crystal	symmetry	case	theory	remark	result
NbPtTe5	Cmcm	-	r2SCAN+rVV10	-	number of 5p electrons per tellurium atom in filled states 4.1; normalized first moment of the occupied Te 5p projected density of states about EF -3.14 eV
bismuthinite (Bi2S3)	Pnma	Sn on Bi's site, site 4c at 0.01 0.25 0.17	DFT-HSE06	further charges may be stable	transition level ε(+/−) measured from the VBM 0.96 eV; transition level ε(+/−) measured down from the CBM 1.03 eV